Calculated properties

## SrLaPt2 [P2_1/m, No. 11]
DFT (r2SCAN) results
mean imaginary dielectric constant ε₂ due to interband transitions at wavelengths of 800 to 2500 nm: 14

## Y2MgRuC [P4/mmm, No. 123]
DFT (r2SCAN) results
mean imaginary dielectric constant ε₂ due to interband transitions at wavelengths of 800 to 2500 nm: 23

## YGa2 [P6/mmm, No. 191]
DFT (r2SCAN) results
mean imaginary dielectric constant ε₂ due to interband transitions at wavelengths of 800 to 2500 nm: 11

## V5CrRu2 [I4/mmm, No. 139]
DFT (r2SCAN) results
mean imaginary dielectric constant ε₂ due to interband transitions at wavelengths of 800 to 2500 nm: 49

## Pt2Cu5Zn [Pbam, No. 55]
DFT (r2SCAN) results
mean imaginary dielectric constant ε₂ due to interband transitions at wavelengths of 800 to 2500 nm: 37

## Y4BSeS2 [I-4m2, No. 119]
DFT (r2SCAN) results
mean imaginary dielectric constant ε₂ due to interband transitions at wavelengths of 800 to 2500 nm: 12

## HfZrBiP [P-6m2, No. 187]
DFT (r2SCAN) results
mean imaginary dielectric constant ε₂ due to interband transitions at wavelengths of 800 to 2500 nm: 35

## SrNiPdP2 [I-4m2]
DFT (r2SCAN) results
mean imaginary dielectric constant ε₂ due to interband transitions at wavelengths of 800 to 2500 nm: 16